Calculated properties

When a sheet of Sb2STe2 in P2/m (3 layers) is calculated with PET-OMAD-S+D3(BJ) (machine-learned potential), the cleavage energy is 0.72 J/m².
We ran r2SCAN+D3(BJ) on a sheet of GeBiTe3 in P-31m (4 layers) and found that its cleavage energy is 0.29 J/m².
When a sheet of AlBiSe in P2_1/m (1 layer) is calculated with r2SCAN+D3(BJ), the cleavage energy is 0.26 J/m².
We ran rVV10 on a sheet of SbS2 in C2/m (4 layers) and found that its cleavage energy is 0.60 J/m².
We ran r2SCAN+D3(BJ) on a sheet of Hf2ZrTiSe8 in C2/m (2 layers) and found that its cleavage energy is 0.42 J/m².
When a sheet of GeBiSbTe4 in Pm (1 layer) is calculated with r2SCAN+rVV10, the cleavage energy is 0.31 J/m².
When a sheet of ZnBi2F12 in P-1 (1 layer) is calculated with rVV10, the cleavage energy is 0.31 J/m².
We ran r2SCAN+D3(BJ) on a sheet of Ta3Te2 in I4/mmm (2 layers) and found that its cleavage energy is 0.67 J/m².
When a sheet of WMoS3Se in P2/m (2 layers) is calculated with HSE06+D3, the cleavage energy is 0.37 J/m².
We ran rev-vdW-DF2 on a sheet of TiS2 in R3m (3 layers) and found that its cleavage energy is 0.38 J/m².
When a sheet of InGa5TeSe5 in Cm (2 layers) is calculated with r2SCAN+D3(BJ), the cleavage energy is 0.27 J/m².
When a sheet of Sc2STe2 in Cm (1 layer) is calculated with PET-OMat-S+D3(BJ) (machine-learned potential), the cleavage energy is 0.42 J/m².